Simulation summary

[r2SCAN] a-Si27.8Mg11.9O45.8N14.5 (remark: a learned potential made the glass): per-atom formation energy = -2.403 eV per atom
[r2SCAN] Ti2NiAl [I4/mmm]: average Ti Bader charge = 0.68 e, average Ni Bader charge = -1.70 e, average Al Bader charge = 0.34 e
[PBEsol] ZnIn4P4S [R3m, No. 160]: heat of formation = -0.30 eV per atom
[r2SCAN] K3TlF6 [P21/c]: EFG tensor eigenvalue V_zz for Tl = 3.62 ×10²¹ V/m², asymmetry parameter of the electric field gradient at Tl = 0.32
[r2SCAN+rVV10] NaMgPSO3·9H2O [P21, No. 4]: theoretical E_g^dir = 4.72 eV
[PBEsol] Rb3AlH6 [Fm-3m, No. 225]: lowest zone-centre optic mode frequency (negative when imaginary) = -167.7 cm^-1, average ε_∞ = 3.302, isotropically averaged refractive index n(λ → ∞) = 1.817, birefringence Δn (n_e − n_o) = 0.000
[r2SCAN] Ni2PdP [Cmcm, No. 63]: heat of formation = -0.49 eV per atom
[r2SCAN] RbBS3 [P21/c, No. 14]: u_rms(Rb) along a at 298 K = 0.167 Å, rms displacement of Rb along the b axis at 298 K = 0.169 Å, rms vibrational amplitude of rubidium in the c direction at 298 K = 0.201 Å, u_rms(B) along a at 298 K = 0.130 Å, rms displacement of B along the b axis at 298 K = 0.125 Å, rms vibrational amplitude of boron in the c direction at 298 K = 0.103 Å
[r2SCAN] ErAl3C3 [P63/mmc] (remark: has imaginary modes): softest phonon mode frequency (negative if unstable) = -95 cm^-1
[r2SCAN] CsBa2ReO6 [R-3]: shortest Re–O distance = 1.88 Å, shortest Ba–O distance = 2.63 Å, shortest Cs–O distance = 2.93 Å
[LDA] rock-salt titanium nitride [Fm-3m, No. 225], biaxial ε_∥ = +1%, (111) plane: electronic density of states near the Fermi level (within about 0.2 eV) = 0.400 states/eV per atom, mean magnitude of the group velocity on the Fermi surface = 7.274 10⁵ m/s, ΔE vs. the undeformed cell = 3.384 meV/atom, mean in-plane stress (negative in compression) = 5.999 GPa
[r2SCAN+rVV10] a-SiC:H (31 at.% Si, 51 at.% C and 18 at.% H, density 2.512 g/cm³) (remark: a learned potential made the glass): Born effective charge averaged over C atoms = -1.54 e, Born effective charge averaged over H atoms = -0.03 e, Born effective charge averaged over Si atoms = 2.53 e